Computed values

Compound, Space group, Method, Result
Pt3NiLa4, "Pmm2, no. 25", r2SCAN, elastic constant (C11) 112 GPa; elastic constant (C12) 69.1 GPa; elastic constant (C13) 62.9 GPa; elastic constant (C22) 105 GPa; elastic constant (C23) 76.3 GPa; elastic constant (C33) 97.5 GPa
Y8GeAs3Te4, "R-3m, no. 166", r2SCAN+rVV10, elastic constant (C11) 135 GPa; elastic constant (C12) 35.6 GPa; elastic constant (C13) 50.5 GPa; elastic constant (C33) 116 GPa; elastic constant (C44) 61.6 GPa; elastic constant (C14) -20.9 GPa
Mg5Ca3Si8O24, "P1, no. 1", r2SCAN, elastic constant (C11) 234 GPa; elastic constant (C12) 61.5 GPa; elastic constant (C13) 63.3 GPa; elastic constant (C22) 219 GPa; elastic constant (C23) 61.4 GPa; elastic constant (C33) 215 GPa
Cu2Mg5Sr, "Immm, no. 71", r2SCAN, elastic constant (C44) 15.8 GPa; elastic constant (C55) 30.1 GPa; elastic constant (C66) 34.2 GPa
BaRuZn2Ge, P4/mmm, r2SCAN, elastic constant (C11) 187 GPa; elastic constant (C12) 13.3 GPa; elastic constant (C13) 14.9 GPa; elastic constant (C33) 255 GPa; elastic constant (C44) 16.5 GPa; elastic constant (C66) 19.1 GPa
SnWO4, P21/c, r2SCAN, elastic constant (C46) 5.0 GPa
Zn2PtIr, "P4/mmm, no. 123", r2SCAN, elastic constant (C11) 341 GPa; elastic constant (C12) 127 GPa; elastic constant (C13) 190 GPa; elastic constant (C33) 249 GPa; elastic constant (C44) 116 GPa; elastic constant (C66) 69.5 GPa
C22H22Cl2S2, P-1, r2SCAN+rVV10, elastic constant (C11) 21.3 GPa; elastic constant (C12) 12.0 GPa; elastic constant (C13) 10.1 GPa; elastic constant (C22) 18.0 GPa; elastic constant (C23) 12.5 GPa; elastic constant (C33) 16.8 GPa
AlZnON, "Pca21, no. 29", r2SCAN, elastic constant (C11) 307 GPa; elastic constant (C12) 127 GPa; elastic constant (C13) 102 GPa; elastic constant (C22) 303 GPa; elastic constant (C23) 103 GPa; elastic constant (C33) 315 GPa
Y6C2N, "C2/m, no. 12", r2SCAN+rVV10, elastic constant (C46) 18.4 GPa
ordered YZn2Ga0.5Al1.5, "P-4m2, no. 115", r2SCAN, elastic constant (C11) 146 GPa; elastic constant (C12) 42.7 GPa; elastic constant (C13) 62.2 GPa; elastic constant (C33) 137 GPa; elastic constant (C44) 56.9 GPa; elastic constant (C66) 55.7 GPa
ZnSr2As2, "Cmc21, no. 36", r2SCAN+rVV10, elastic constant (C11) 108 GPa; elastic constant (C12) 32.4 GPa; elastic constant (C13) 29.7 GPa; elastic constant (C22) 73.0 GPa; elastic constant (C23) 36.1 GPa; elastic constant (C33) 63.0 GPa
RhSF, P3m1, r2SCAN+rVV10 and r2SCAN, elastic constant (C11) 195 GPa; elastic constant (C12) 58.2 GPa; elastic constant (C13) 29.1 GPa; elastic constant (C33) 45.2 GPa; elastic constant (C44) 20.5 GPa; elastic constant (C14) -13.2 GPa
quadruple perovskite Fe4Cu3CaO12, "Im-3, no. 204", r2SCAN+U, elastic constant (C11) 334 GPa; elastic constant (C12) 133 GPa; elastic constant (C44) 93.0 GPa
MnC4H4O4·4H2O, "P-1, no. 2", r2SCAN+U+rVV10, elastic constant (C24) -6.2 GPa; elastic constant (C25) -2.9 GPa; elastic constant (C26) 11.4 GPa; elastic constant (C34) -5.2 GPa; elastic constant (C35) -3.7 GPa; elastic constant (C36) 7.7 GPa
InPd2Eu2, "C2/c, no. 15", r2SCAN, elastic constant (C46) 2.1 GPa
ordered CdTe0.5Se0.5, "I-42d, no. 122", r2SCAN+rVV10 and r2SCAN, elastic constant (C11) 58.7 GPa; elastic constant (C12) 42.8 GPa; elastic constant (C13) 43.0 GPa; elastic constant (C33) 58.9 GPa; elastic constant (C44) 20.7 GPa; elastic constant (C66) 20.1 GPa
NpSi, Cmcm, r2SCAN, elastic constant (C44) 66.6 GPa; elastic constant (C55) 82.6 GPa; elastic constant (C66) 39.8 GPa
NiTeSe4, "C2/m, no. 12", r2SCAN+rVV10, elastic constant (C46) -1.2 GPa
C5H11MnNO6, Cc, r2SCAN+U+rVV10, elastic constant (C44) 13.8 GPa; elastic constant (C55) 12.9 GPa; elastic constant (C66) 9.7 GPa; elastic constant (C15) 5.8 GPa; elastic constant (C25) -5.1 GPa; elastic constant (C35) -3.0 GPa
SrPTe3, "P21/c, no. 14", r2SCAN+rVV10, elastic constant (C46) -3.8 GPa
Al3Pd3Mg, "R-3m, no. 166", r2SCAN, elastic constant (C11) 198 GPa; elastic constant (C12) 85.4 GPa; elastic constant (C13) 84.4 GPa; elastic constant (C33) 246 GPa; elastic constant (C44) 41.1 GPa; elastic constant (C14) 18.0 GPa
AlCuSc4, "Cm, no. 8", r2SCAN, elastic constant (C11) 114 GPa; elastic constant (C12) 42.5 GPa; elastic constant (C13) 55.9 GPa; elastic constant (C22) 105 GPa; elastic constant (C23) 44.0 GPa; elastic constant (C33) 129 GPa
Pt2Nb5Ti, "P-4m2, no. 115", r2SCAN, elastic constant (C11) 393 GPa; elastic constant (C12) 129 GPa; elastic constant (C13) 117 GPa; elastic constant (C33) 387 GPa; elastic constant (C44) 71.7 GPa; elastic constant (C66) 75.3 GPa